Computed values

When the cubic SrF₂(111)/monoclinic AlNbO₄(001) interface is calculated with r2SCAN+rVV10, the work per unit area to separate the interface into two free surfaces is 0.713 J/m^2, the shortest interatomic distance across the interface is 1.84 Å and the interfacial dipole energy is -0.903 eV.

When hexagonal YMg₃Pd₂ (space group P6/mmm, hexagonal) is calculated with r2SCAN meta-GGA, the resistivity × MFP, worst axis is 14.8 ×10⁻¹⁶ Ω m².